DFT results

CdZrCSe in P3m1; vdW-DF; unit-cell volume (Z = 1): 98.10 Å³; volume per atom: 24.53 Å³